Calculated properties

Ca3Sn2O7 (Cmc2_1) was studied in r2SCAN (remark: signs depend on the cell's orientation), where its SHG coefficient d32 equals -0.48 pm/V, its SHG coefficient d33 equals 0.40 pm/V and its SHG coefficient d31 equals -0.12 pm/V.